We ran r2SCAN+rVV10 on InAl3As4 [Pmn2_1] and found that its unit-cell volume is 382.6 Å³, its number of formula units Z is 2 and its volume per atom is 23.91 Å³.
We ran r2SCAN on LaHfNi2 [Amm2] and found that its unit cell volume is 152.1 Å³, its number of formula units Z is 2 and its volume per atom is 19.01 Å³.
We ran GFN1-xTB (tight binding) on HfTi5C4 [P3m1] and found that its unit cell volume is 127.1 Å³ and its number of formula units Z is 1.
We ran PBEsol on BeHgZn2S4 [R3m] and found that its unit cell volume (hexagonal axes, Z = 3) is 463.5 Å³ and its volume per atom is 19.31 Å³.
We ran r2SCAN on BeB12H12 [P4_2/m] and found that its unit cell volume (50 atoms) is 400.0 Å³.
We ran r2SCAN+D4 on Bi2Ge2Se5 [P-3m1] and found that its volume of the unit cell is 237.8 Å³ and its number of formula units Z is 1.
When Ta4Ni7Ir [C2/m] is calculated with r2SCAN, the unit-cell volume is 315.9 Å³, the number of atoms in the cell is 24 and the volume per atom is 13.16 Å³.
We ran PBE on LaFeLu2O6 [Amm2] and found that its conventional cell volume (Z = 2) is 269.7 Å³.